DFT results

With DFT-r2SCAN, we obtain for AgZn<sub>6</sub>Ga<sub>8</sub> in R-3 a ρλ figure of merit along the worst transport axis of 12.1 ×10⁻¹⁶ Ω m².

Calculations on Ba<sub>4</sub>BiSbN in I4mm with r²SCAN+rVV10 yield a ρλ figure of merit along the worst transport axis of 249 ×10⁻¹⁶ Ω m² and a degree of transport spin polarisation of -68 %.

Calculations on CaCu<sub>2</sub>Al<sub>10</sub> in Fmmm with DFT-r2SCAN yield a ρλ figure of merit along the worst transport axis of 18.2 ×10⁻¹⁶ Ω m².

With DFT-r2SCAN, we obtain for Ba<sub>2</sub>BiCu<sub>2</sub>S<sub>5</sub> in C2/m a ρλ figure of merit along the worst transport axis of 490 ×10⁻¹⁶ Ω m².

Calculations on La<sub>5</sub>As<sub>4</sub>Br in I4/m with r²SCAN+rVV10 yield a ρλ figure of merit along the worst transport axis of 27.2 ×10⁻¹⁶ Ω m².

With DFT-r2SCAN, we obtain for Pd<sub>5</sub>Sn in C2/m a ρλ figure of merit along the worst transport axis of 13.6 ×10⁻¹⁶ Ω m².

With r²SCAN+rVV10, we obtain for Ti<sub>2</sub>TaTe<sub>6</sub> in C2/m a ρλ figure of merit along the worst transport axis of 136 ×10⁻¹⁶ Ω m².

Calculations on Ca5Pd2Au2 in Cmce with DFT-r2SCAN yield a ρλ figure of merit along the worst transport axis of 27.4 ×10⁻¹⁶ Ω m².

Calculations on La2MnC2 in C2/m, #12 with DFT-r2SCAN yield a ρλ figure of merit along the worst transport axis of 131 ×10⁻¹⁶ Ω m².

Calculations on MgHf4In5 in P4/mmm with DFT-r2SCAN yield a ρλ figure of merit along the worst transport axis of 35.1 ×10⁻¹⁶ Ω m².

Calculations on Mn<sub>12</sub>Rh<sub>4</sub>N in P2/m with DFT-r2SCAN yield a ρλ figure of merit along the worst transport axis of 23.4 ×10⁻¹⁶ Ω m² and a degree of transport spin polarisation of 9 %.

With DFT-r2SCAN, we obtain for YPd4Sn3 in Pm a ρλ figure of merit along the worst transport axis of 22.0 ×10⁻¹⁶ Ω m².

With DFT-r2SCAN, we obtain for Ta<sub>4</sub>W<sub>3</sub> in I4/mmm a ρλ figure of merit along the worst transport axis of 10.4 ×10⁻¹⁶ Ω m².

With DFT-r2SCAN, we obtain for CaY<sub>2</sub>Al<sub>6</sub> in P6/mmm a ρλ figure of merit along the worst transport axis of 19.9 ×10⁻¹⁶ Ω m².

Calculations on Ti<sub>4</sub>MnPt<sub>5</sub> in Pmmm with DFT-r2SCAN yield a ρλ figure of merit along the worst transport axis of 24.9 ×10⁻¹⁶ Ω m² and a degree of transport spin polarisation of -3 %.

Calculations on YScZn<sub>10</sub> in Pmmm with DFT-r2SCAN yield a ρλ figure of merit along the worst transport axis of 16.1 ×10⁻¹⁶ Ω m².

Calculations on TiRh<sub>4</sub>Zn<sub>3</sub> in I4/mmm with DFT-r2SCAN yield a ρλ figure of merit along the worst transport axis of 13.9 ×10⁻¹⁶ Ω m².

With DFT-r2SCAN, we obtain for TaCo<sub>3</sub>B<sub>2</sub> in Imma a ρλ figure of merit along the worst transport axis of 35.3 ×10⁻¹⁶ Ω m².

With DFT-r2SCAN, we obtain for Sr2CuAgN in P4/mmm a ρλ figure of merit along the worst transport axis of 27.2 ×10⁻¹⁶ Ω m².

With DFT-r2SCAN, we obtain for Fe<sub>4</sub>Co<sub>8</sub>GaSi<sub>3</sub> in R-3m a ρλ figure of merit along the worst transport axis of 18.5 ×10⁻¹⁶ Ω m² and a degree of transport spin polarisation of 100 %.

Calculations on Zr<sub>5</sub>Ru<sub>4</sub>Pt in P4/mmm with DFT-r2SCAN yield a ρλ figure of merit along the worst transport axis of 14.2 ×10⁻¹⁶ Ω m².

Calculations on TmTi2Ga4 in I4/mmm with DFT-r2SCAN yield a ρλ figure of merit along the worst transport axis of 22.5 ×10⁻¹⁶ Ω m².

With DFT-r2SCAN, we obtain for Sc<sub>3</sub>Ta<sub>2</sub>WC<sub>6</sub> in C2/m a ρλ figure of merit along the worst transport axis of 19.3 ×10⁻¹⁶ Ω m².

With DFT-r2SCAN, we obtain for ZrZnInGa in Pmmm a ρλ figure of merit along the worst transport axis of 15.8 ×10⁻¹⁶ Ω m².

With DFT-r2SCAN, we obtain for ScZrPt<sub>2</sub>Sn<sub>2</sub> in R3m a ρλ figure of merit along the worst transport axis of 35.5 ×10⁻¹⁶ Ω m².

With DFT-r2SCAN, we obtain for La<sub>2</sub>Co<sub>5</sub>Zn<sub>12</sub> in R-3m a ρλ figure of merit along the worst transport axis of 26.5 ×10⁻¹⁶ Ω m² and a degree of transport spin polarisation of 74 %.

Calculations on SrMgPd<sub>2</sub>In<sub>4</sub> in Amm2 with DFT-r2SCAN yield a ρλ figure of merit along the worst transport axis of 24.5 ×10⁻¹⁶ Ω m².

Calculations on Sr<sub>2</sub>AuSi in Amm2 with DFT-r2SCAN yield a ρλ figure of merit along the worst transport axis of 77.6 ×10⁻¹⁶ Ω m².

Calculations on Ba<sub>3</sub>CaAg<sub>2</sub> in C2/m with DFT-r2SCAN yield a ρλ figure of merit along the worst transport axis of 52.2 ×10⁻¹⁶ Ω m² and a degree of transport spin polarisation of -10 %.

Calculations on NbAuZn<sub>4</sub> in P6/mmm with DFT-r2SCAN yield a ρλ figure of merit along the worst transport axis of 20.3 ×10⁻¹⁶ Ω m².

With r²SCAN+rVV10, we obtain for Mg<sub>2</sub>RhBi<sub>5</sub> in Cmcm a ρλ figure of merit along the worst transport axis of 39.1 ×10⁻¹⁶ Ω m².

With DFT-r2SCAN, we obtain for ZnGe<sub>13</sub>Si<sub>17</sub>P in P1 a ρλ figure of merit along the worst transport axis of 87.0 ×10⁻¹⁶ Ω m².